Th2CuAu3 in P6/mmm by DFT-r2SCAN => cell volume V (Z = 2) 264.8 Å³
Ti3Hf in Amm2 by PET-OMat-S (machine-learned potential) => volume of the unit cell 149.7 Å³, number of atoms in the cell 8, volume per atom 18.71 Å³
YGe2TaO8 in I-4m2 by DFT-PBE => cell volume 292.8 Å³, number of formula units Z 2
RbScF4 in Cmcm by r2SCAN+rVV10 => cell volume 404.4 Å³, number of atoms in the cell 24
HoFe6Al6 in Immm by DFT-r2SCAN => unit cell volume 365.6 Å³, number of formula units Z 2
ICl3 in P-1 by rev-vdW-DF2 => volume of the unit cell (8 atoms) 240.2 Å³
ScBiO4 in P2/c by PET-OMat-S+D3(BJ) (machine-learned potential) => unit-cell volume (12 atoms) 154.7 Å³
SrSn2Si2 in P-3m1 by MACE-MPA-0 (machine-learned potential) => conventional cell volume (5 atoms) 133.6 Å³